Computed values

Ca2BiMnO6 (space group Cmc21) was studied in Boltzmann equation in the hybrid HSE06 (remark: without scattering by spins), where its ratio of the best direction's lattice thermal conductivity to the worst's at 300 K by the Boltzmann equation in HSE06 equals 3.21, its lattice thermal conductivity in its worst direction at 300 K by the Boltzmann equation in HSE06 equals 0.90 W/(m K) and its mean lattice thermal conductivity in HSE06 at 300 K equals 1.88 W/(m K).